DFT results

Compound  Symmetry  Method  Remark  Result
orthorhombic AgS₂Te  Pmn2₁  HSE  -  unit cell volume 200.2 Å³; number of atoms in the cell 8
Cs2CdHgSb2  P-6m2  r²SCAN  -  volume of the unit cell 245.1 Å³; number of atoms in the cell 6
LiSnSb  F-43m  GGA-PBEsol  -  cell volume 280.9 Å³; number of formula units Z 4; volume per atom 23.41 Å³
trigonal Nb₂P₃Ta  P3̄m1  PET-OMAD-S (machine-learned potential)  -  unit cell volume (Z = 1) 95.43 Å³
tetragonal TaZn  P4/nmm  optB88-vdW  -  cell volume 67.71 Å³; number of atoms in the cell 4
GeBr4  I-42m  r²SCAN+D3(BJ)  -  conventional cell volume (Z = 2) 347.6 Å³
orthorhombic As₂Ca  Cmcm  SevenNet-0 (machine-learned potential)  doubtful: it relaxed to a cell whose proportions differ from the given one's by over 8%  unit cell volume (Z = 4) 276.7 Å³
molybdenum  -  GGA-PBE  -  unit cell volume 31.85 Å³; number of atoms in the cell 2
tetragonal AuBaSn₃  I4mm  HISS  -  conventional cell volume 282.1 Å³; number of formula units Z 2
CsLiMoO4  P63  r²SCAN  -  cell volume V (Z = 2) 270.2 Å³; volume per atom 19.30 Å³
rorisite (calcium chloride fluoride)  P4/nmm  r²SCAN  -  unit cell volume (Z = 2) 102.7 Å³
zinc blende aluminium nitride  -  r²SCAN  -  cell volume 83.29 Å³; number of atoms in the cell 8; volume per atom 10.41 Å³
cubic Cd₃O₄Zn  Pm3̄m  GGA-PBEsol  -  volume of the unit cell 98.89 Å³; number of atoms in the cell 8
KVBrCl5  Imm2  GGA-PBEsol  -  conventional cell volume 448.3 Å³; number of atoms in the cell 16
HfZr5Ga2O2  Amm2  r²SCAN  -  unit cell volume 336.7 Å³; number of formula units Z 2
trigonal Al₂BiInP₂  P3m1  GGA-PBEsol  -  conventional cell volume 149.7 Å³; number of atoms in the cell 6
trigonal sodium hexachlorotantalate  P312  r²SCAN+rVV10  -  unit cell volume 216.1 Å³; number of atoms in the cell 8
rhombohedral Fe₅Ir₃  R3̄m  r²SCAN+rVV10  -  unit cell volume (hexagonal axes, 24 atoms) 314.2 Å³
indium(III) antimonide-IV  Cmcm  MACE-MPA-0 (machine-learned potential)  doubtful: it relaxed to a cell whose proportions differ from the given one's by over 8%  volume of the unit cell 705.1 Å³; number of formula units Z 12
tetragonal Ga₅IrU  P4/mmm  SevenNet-0 (machine-learned potential)  -  conventional cell volume 127.8 Å³; number of atoms in the cell 7; volume per atom 18.25 Å³
BaCaPd4As4  I4/mmm  GGA-PBEsol  -  unit cell volume 397.5 Å³; number of formula units Z 2
monoclinic SSeSn₄Te₂  Pm  DFT-LDA  -  cell volume 218.4 Å³; number of atoms in the cell 8
monoclinic Na₃TbTe₆Tm₂  C2/m  r²SCAN+rVV10  -  unit-cell volume (Z = 2) 733.7 Å³; volume per atom 30.57 Å³
NiVO3  P-1  r²SCAN+U  -  conventional cell volume 98.40 Å³; number of formula units Z 2